Compound; Space group; Method; Remark; Total magnetization per formula unit [Bohr magnetons]
STeTl; P1, No. 1; r²SCAN+rVV10; -; 0.00
Mn2O8V3; C2/m, No. 12; r²SCAN; -; 0.00
Mn3CN; I4mm; r²SCAN; -; 0.00
VSn2PtTe8; P-3m1; HSE06; another spin order may be lower; 1.87
AlCrMnTi; F-43m, No. 216; HSE06; doubtful; 3.97
Cd2HfMg3Pd4; C2/m, No. 12; PBEsol; -; 0.00
BaAg2GeS4; I-42m; HSE06; -; 0.00
BaCl2O4; C2, No. 5; r²SCAN; -; 0.00
Cl4O2WZn; I-4m2, No. 119; optB86b-vdW; -; 0.00
N7Sc4Ti3; R-3, No. 148; r²SCAN; -; 0.00
NaLiRuCl6; P-31c; r²SCAN; -; 0.00
Pb7BeSn8Te16; Cm; HSEsol; -; 0.00
LaSc3Si3; Pnma; r²SCAN; the magnetic order is undecided; 0.00
TlOsOBr4; C2/m; vdW-DF3-opt2; -; 0.00
EuCuH3; Pm-3m; r²SCAN; -; 6.97
BPbTi2; Cmcm, No. 63; r²SCAN; -; 0.00